With PBE+U, we obtain for NaAgFe2O3 in P212121 a magnetic moment of 0.00 μB per formula unit.
With r2SCAN+U, we obtain for Bi2FeCrO6 in P21 a magnetic moment of 0.00 μB per formula unit.
Calculations on trigonal Zn3SbTe2 in P3m1, no. 156 with r2SCAN+rVV10 yield a magnetic moment of 0.00 μB per formula unit.
With r2SCAN+U, we obtain for monoclinic Na3UI2Br6 in C2/m, no. 12 a magnetic moment of 1.00 μB per formula unit.
With HSE06, we obtain for hexagonal La2Si3O9 in P6_3/m, no. 176 a magnetic moment of 0.00 μB per formula unit.
Calculations on monoclinic LuBi3O6 (lutetium bismuth oxide) in Cm, no. 8 with r2SCAN+U yield a magnetic moment of 0.00 μB per formula unit.
Calculations on orthorhombic Zr2(CN2)N2 in Immm, no. 71 with r²SCAN yield a magnetic moment of 0.00 μB per formula unit.
With PBEsol, we obtain for monoclinic intermetallic Ni4LiCu in P2/m, no. 10 (remark: another spin order may be lower) a magnetic moment of 1.59 μB per formula unit.
Calculations on monoclinic Li2AgCuF6 (lithium silver copper fluoride) in P2_1/c, no. 14 with r2SCAN+U yield a magnetic moment of 0.00 μB per formula unit.
Calculations on tetragonal Eu2CoSi2O7 in P-42_1m, no. 113 with r2SCAN+U yield a magnetic moment of 11.00 μB per formula unit.
Calculations on tetragonal TiTaBO6 in P-42_1m, no. 113 with r²SCAN yield a magnetic moment of 0.00 μB per formula unit.
With HISS, we obtain for monoclinic GdY3Al4O12 (gadolinium yttrium aluminum oxide) in Pm, no. 6 (remark: another spin order may be lower) a magnetic moment of 7.0 μB per formula unit.
With r²SCAN, we obtain for monoclinic Zr32SiTe31 in Cm, no. 8 a magnetic moment of 0.00 μB per formula unit.
Calculations on Sc3GaS6 in Cmc21 with PBEsol yield a magnetic moment of 0.00 μB per formula unit.
With PBE, we obtain for NiPt3Pd2Au2 in Fmm2 (remark: another spin order may be lower) a magnetic moment of 1.63 μB per formula unit.
Calculations on orthorhombic Hg2CdTe3 (mercury cadmium telluride) in Cmc2_1, no. 36 with r2SCAN+rVV10 yield a magnetic moment of 0.00 μB per formula unit.